DFT results

Crystal, Space group, Method, Plasma energy [eV], rms Fermi velocity ⟨v_F²⟩^(1/2) [×10⁵ m/s], Electrical resistivity times electron MFP [×10⁻¹⁶ Ω m²], Smallest intraband plasma frequency [eV], Maximum Drude plasma frequency [eV], Best-axis ρλ [×10⁻¹⁶ Ω m²]
LaSc2Ag, #99, r2SCAN, 2.88, 3.42, 21.7, 1.70, 3.31, 16.6